According to r2SCANh, CdZn2TeI2Br2 (I-4m2) has a total magnetic moment of 0.00 μB per formula unit. According to r2SCAN+rVV10, Cs2Ta(O2)F5 (P1) has a total magnetic moment of 0.00 μB/formula unit.